intermetallic La5RuAg2 [Pbam, orthorhombic] by r2SCAN → electrons per atom (filled shells, Ag 4d) 9.7, band centre from the Fermi level (filled shells, Ag 4d) -5.16 eV
MnSmSbO [P4/nmm, tetragonal] by r2SCAN → electrons per atom (filled shells, Sb 5p) 4.2, band centre from the valence band top (filled shells, Sb 5p) -2.58 eV, electrons per atom (filled shells, O 2p) 4.9, band centre from the valence band top (filled shells, O 2p) -4.41 eV
Ba6In2Sn [Immm] by r2SCAN → electrons per atom (filled shells, Ba 5p) 6.0, band centre from the valence band top (filled shells, Ba 5p) -14.41 eV, electrons per atom (filled shells, In 5s) 1.6, band centre from the valence band top (filled shells, In 5s) -4.88 eV, electrons per atom (filled shells, In 5p) 3.2, band centre from the valence band top (filled shells, In 5p) -0.80 eV
GaN3H9F3 [P21/c, monoclinic] by r²SCAN+rVV10 → electrons per atom (filled shells, H 1s) 0.5, band centre from the valence band top (filled shells, H 1s) -5.49 eV, electrons per atom (filled shells, F 2p) 5.7, band centre from the valence band top (filled shells, F 2p) -1.94 eV
intermetallic La5Au [Cm, monoclinic] by r2SCAN → electrons per atom (filled shells, La 5d) 2.3, band centre from the Fermi level (filled shells, La 5d) -0.95 eV, electrons per atom (filled shells, La 4f) 0.1, band centre from the Fermi level (filled shells, La 4f) -0.78 eV, electrons per atom (filled shells, Au 5d) 9.5, band centre from the Fermi level (filled shells, Au 5d) -4.84 eV
intermetallic Zr6Zn5In [Immm, orthorhombic] by r2SCAN → electrons per atom (filled shells, In 5p) 2.8, band centre from the Fermi level (filled shells, In 5p) -2.70 eV
strontium calcium nickel boride Sr2CaNi7B2 [R-3m, rhombohedral] by r2SCAN → electrons per atom (filled shells, Ni 3d) 8.9, band centre from the Fermi level (filled shells, Ni 3d) -1.93 eV, electrons per atom (filled shells, B 2p) 2.9, band centre from the Fermi level (filled shells, B 2p) -4.25 eV
Cu2MnV3P6O24 [P1, triclinic] by r²SCAN+U → electrons per atom (filled shells, Cu 3d) 9.4, band centre from the Fermi level (filled shells, Cu 3d) -1.89 eV, electrons per atom (filled shells, Mn 3d) 4.8, band centre from the Fermi level (filled shells, Mn 3d) -4.59 eV, electrons per atom (filled shells, V 3d) 2.9, band centre from the Fermi level (filled shells, V 3d) -4.46 eV
thallium lanthanum chloride TlLaCl4 [Pnma, orthorhombic] by r²SCAN+rVV10 → electrons per atom (filled shells, Tl 6s) 1.9, band centre from the valence band top (filled shells, Tl 6s) -2.92 eV, electrons per atom (filled shells, Tl 6p) 0.8, electrons per atom (filled shells, La 5d) 1.5, electrons per atom (filled shells, La 4f) 0.2, band centre from the valence band top (filled shells, La 4f) -2.12 eV
intermetallic La5Cu2Al [I4/mcm, tetragonal] by r2SCAN → electrons per atom (filled shells, Al 3p) 2.1, band centre from the Fermi level (filled shells, Al 3p) -1.21 eV
intermetallic Co2CuAl3 [P4/mmm, tetragonal] by r2SCAN → electrons per atom (filled shells, Co 3d) 8.1, band centre from the Fermi level (filled shells, Co 3d) -2.05 eV, electrons per atom (filled shells, Cu 3d) 9.7, band centre from the Fermi level (filled shells, Cu 3d) -4.12 eV, electrons per atom (filled shells, Al 3p) 2.4, band centre from the Fermi level (filled shells, Al 3p) -4.47 eV
C10H12S3 [C2/m, monoclinic] by r²SCAN+rVV10 → electrons per atom (filled shells, C 2p) 3.1, electrons per atom (filled shells, H 1s) 0.7, band centre from the valence band top (filled shells, H 1s) -5.33 eV, electrons per atom (filled shells, S 3p) 4.1, band centre from the valence band top (filled shells, S 3p) -3.15 eV